Calculated properties

## RbSrNbS$_4$ [P2$_1$/m]
r2SCAN+rVV10 results
remark: elastically unstable
density ρ: 3.20 g cm⁻³

## glassy Hf–Ti–Ta–O (20.7 at.% Hf, 8.9 at.% Ti, 3.3 at.% Ta and 67.2 at.% O)
r2SCAN+rVV10 results
remark: a learned potential made the glass
density ρ: 7.95 g cm⁻³

## glassy Sn–Al–In–O (21.4 at.% Sn, 12.5 at.% Al, 1.8 at.% In and 64.3 at.% O)
r2SCAN+rVV10 results
remark: a learned potential made the glass
density ρ: 5.753 g cm⁻³
modulus of elasticity: 144 GPa
average cation CN: 5.58
mean bond distance: 2.003 Å
formation energy per atom (E$_{form}$): -2.20 eV atom⁻¹

## beta-PbO$_2$ [P4$_2$/mnm]
DFT-r2SCAN results
density ρ: 9.35 g cm⁻³
E$_{hull}$ (compound itself excluded from the hull): -38 meV per atom
atomisation energy per atom: 3.76 eV atom⁻¹
N(E$_F$): 0.05 per eV per atom
expt.: density = 9.3 g/cm³ (specific gravity), cohesive energy = 232.3 kcal/mol, or 3.358 eV per atom (rutile)